Li2MoO3S [Pmn21] by r2SCAN+rVV10 → unit cell volume (14 atoms) 225.1 Å³, volume per atom 16.08 Å³
BaHg$_{2}$Tl$_{2}$ [No. 139] by r2SCAN → unit cell volume (10 atoms) 310.3 Å³, volume per atom 31.03 Å³
Sr$_{4}$Ti$_{3}$VO$_{12}$ [No. 139] by r2SCAN+U → unit cell volume 473.2 Å³, number of formula units Z 2
Sm$_{8}$RhPd$_{7}$Sb$_{16}$ [No. 119] by PBEsol → unit cell volume (Z = 2) 1484 Å³
CaTiO$_{3}$ [No. 74] by LDA → unit cell volume (Z = 4) 215.5 Å³, volume per atom 10.78 Å³
C$_{17}$Fe$_{5}$PtO$_{16}$ [No. 2] by HSE06+D3 → unit cell volume 1160 Å³, number of atoms in the cell 78
HfZr$_{3}$Ti$_{3}$Tl [No. 156] by PBEsol → unit cell volume (Z = 2) 320.3 Å³
C54 TiGe$_{2}$ by PBEsol → unit cell volume 371.8 Å³, number of formula units Z 8